Within r2SCAN+DMFT at 600 K with a fixed double counting, paramagnetic, NbV<sub>2</sub>In (Fm-3m, No. 225) (double counting: fixed, bands: r2scan, kelvin: 600) is found to have a paramagnet's gap by DMFT of 0.0 eV, a mass enhancement by DMFT of 1.39, an electronic heat capacity coefficient γ by DMFT, per formula unit of 7.7 mJ/(mol K²), a paramagnet's largest lasting local moment along one axis by DMFT of 0.39 μB and a largest instantaneous local moment along one axis by DMFT of 1.96 μB.

Within r2SCAN+rVV10 with HSE06 band edges, a cubic Rb<sub>2</sub>Te(110)/orthorhombic AgCuS(110) junction, lattice match 2 is found to have a valence offset (film less substrate) of -0.345 eV and a conduction offset (film less substrate) of 1.05 eV.